Computed values

With r2SCAN, we obtain for Nb2FeSi2 (Immm) an interband contribution to ε2 at 0.5 eV of 54, an interband contribution to ε2 at 0.75 eV of 43, an interband contribution to ε2 at 1 eV of 37, an interband contribution to ε2 at 1.25 eV of 31, an interband contribution to ε2 at 1.5 eV of 24 and an interband contribution to ε2 at 2 eV of 20.
Calculations on Ba6In2OF (Fm-3m) with r2SCAN+rVV10 yield an interband contribution to ε2 at 3 eV of 6.3 and an interband contribution to ε2 at 5 eV of 2.9.
With r2SCAN, we obtain for SrCu (Pnma) an interband contribution to ε2 at 3 eV of 5.2 and an interband contribution to ε2 at 5 eV of 2.0.
Calculations on NiPd2Cu (Fm-3m) with r2SCAN yield an interband contribution to ε2 at 3 eV of 9.9 and an interband contribution to ε2 at 5 eV of 4.7.
Calculations on PdCu3Zn (C2/m) with r2SCAN yield an interband contribution to ε2 at 3 eV of 6.6 and an interband contribution to ε2 at 5 eV of 6.2.
With r2SCAN, we obtain for A15 Ti3Ir an interband contribution to ε2 at 0.5 eV of 110, an interband contribution to ε2 at 0.75 eV of 71, an interband contribution to ε2 at 1 eV of 37, an interband contribution to ε2 at 1.25 eV of 26, an interband contribution to ε2 at 1.5 eV of 36 and an interband contribution to ε2 at 2 eV of 31.
Calculations on Y4Cu3Ga (R-3m) with r2SCAN yield an interband contribution to ε2 at 3 eV of 11 and an interband contribution to ε2 at 5 eV of 7.9.
With r2SCAN, we obtain for TbPtSi (Pnma) an interband contribution to ε2 at 3 eV of 11 and an interband contribution to ε2 at 5 eV of 9.4.
Calculations on Cs3Ag2I7 (I4/mmm) with r2SCAN+rVV10 yield an interband contribution to ε2 at 3 eV of 0.67 and an interband contribution to ε2 at 5 eV of 1.5.
With r2SCAN, we obtain for ScPd9Bi2 (P4/mmm) an interband contribution to ε2 at 0.5 eV of 42, an interband contribution to ε2 at 0.75 eV of 58, an interband contribution to ε2 at 1 eV of 41, an interband contribution to ε2 at 1.25 eV of 34, an interband contribution to ε2 at 1.5 eV of 32 and an interband contribution to ε2 at 2 eV of 33.
With r2SCAN, we obtain for TaNiPt (Ama2) an interband contribution to ε2 at 0.5 eV of 6.9, an interband contribution to ε2 at 0.75 eV of 12, an interband contribution to ε2 at 1 eV of 14, an interband contribution to ε2 at 1.25 eV of 12, an interband contribution to ε2 at 1.5 eV of 17 and an interband contribution to ε2 at 2 eV of 21.
Calculations on Ag5MgS4 (Immm) with r2SCAN yield an interband contribution to ε2 at 0.5 eV of 6.3, an interband contribution to ε2 at 0.75 eV of 6.4, an interband contribution to ε2 at 1 eV of 6.7, an interband contribution to ε2 at 1.25 eV of 1.8, an interband contribution to ε2 at 1.5 eV of 0.80 and an interband contribution to ε2 at 2 eV of 1.7.
Calculations on BaMg2NiIn (P4/mmm) with r2SCAN yield an interband contribution to ε2 at 3 eV of 13 and an interband contribution to ε2 at 5 eV of 4.1.
Calculations on YZr3Zn4 (R-3m) with r2SCAN yield an interband contribution to ε2 at 3 eV of 14 and an interband contribution to ε2 at 5 eV of 6.5.
Calculations on MgZrRh2 (Fm-3m) with r2SCAN yield an interband contribution to ε2 at 3 eV of 11 and an interband contribution to ε2 at 5 eV of 12.
Calculations on YbAg3Al2 (Cmmm) with r2SCAN yield an interband contribution to ε2 at 3 eV of 11 and an interband contribution to ε2 at 5 eV of 5.2.